First-principles data

Q: What does the study of adsorption in HSE06+D4 (starting from r2SCAN+rVV10's structures) give for the (102) surface of Zn3BeTe4 in I-42m?
A: The HSE06+D4 adsorption energy of oxygen is 0.82 eV, the HSE06+D4 adsorption energy of sulfur is 0.27 eV and the HSE06-D4 adsorption energy of O relative to that of S is 0.551 eV.